DFT results

r²SCAN+U fit to orders, mean field predicts that CsCoO2 [C2/c] (transition: Néel) has a MFA antiferromagnetic transition temperature T_N by energy-mapping analysis of 1179 K.